Simulation summary

Q: What does DFT (PBEsol) give for LaPdInGa₂ (space group Imm2)?
A: The conventional cell volume (10 atoms) is 211.1 Å³.

Task: estimate the rev-vdW-DF2 result for OF2 (space group Imm2).
Answer: conventional cell volume 95.10 Å³, number of atoms in the cell 6 and volume per atom 15.85 Å³

Task: estimate the MACE-MPA-0 (machine-learned potential) result for K₂CaTiO₄ (space group Pmm2).
Answer: conventional cell volume (8 atoms) 116.6 Å³

Task: estimate the MACE-MPA-0 (machine-learned potential) result for NiAlSn (space group F-43m).
Answer: conventional cell volume 210.4 Å³ and number of atoms in the cell 12